When Y4Au5In in P4/mmm is calculated with r2SCAN, the conventional cell volume (Z = 1) is 225.4 Å³.

We ran r2SCAN on Ga2Ti2O7 in C2/m and found that its conventional cell volume is 521.0 Å³ and its number of formula units Z is 4.

When kesterite copper zinc silicon sulfide in I-4 is calculated with r2SCAN, the conventional cell volume (16 atoms) is 286.7 Å³ and the volume per atom is 17.92 Å³.

We ran PBEsol+D3(BJ) on Rb4CdP2 in R-3m and found that its conventional cell volume (hexagonal axes) is 771.6 Å³ and its number of atoms in the cell is 21.

We ran r2SCAN+SOC on HfW2MoSi4 in Pm and found that its conventional cell volume (8 atoms) is 118.0 Å³.

When Cd4HgZnSe6 in P3m1 is calculated with r2SCAN+SOC, the conventional cell volume (Z = 1) is 334.6 Å³.

When ZrTe (zirconium monotelluride) in Fm-3m is calculated with rMS-RPBEl, the conventional cell volume is 199.6 Å³ and the number of formula units Z is 4.

When Ba2TiS3Se in Immm is calculated with PBEsol, the conventional cell volume (14 atoms) is 357.4 Å³.